CdNiGe2O6 (space group C2/c)
functional: r²SCAN+U
germanium electric field gradient (Vzz): -10.5 ×10²¹ V/m²
germanium electric field gradient (EFG) asymmetry parameter: 0.41
size of the Ge NMR quadrupolar coupling CQ: 49.5 MHz
Ge NQR frequency ν_NQR (highest line): 8.14 MHz